{"formula": "La2YTi3O9", "sg": "P4/mmm", "xc": "PBE", "cell volume V [Å³]": 182.1, "number of atoms in the cell": 15, "volume per atom [Å³]": 12.14}
{"formula": "NiSi", "sg": "Pmmn, #59", "xc": "PET-MAD-S 1.6 (machine-learned potential)", "cell volume V (Z = 2) [Å³]": 45.04}